Computed values

K2CuP (space group Cmcm), electrons by r2SCAN+SOC → highest power factor over relaxation time (300 K) 3.9 ×10¹⁰ W/(m K² s), highest power factor over relaxation time (600 K) 12 ×10¹⁰ W/(m K² s), highest power factor over relaxation time (900 K) 25 ×10¹⁰ W/(m K² s)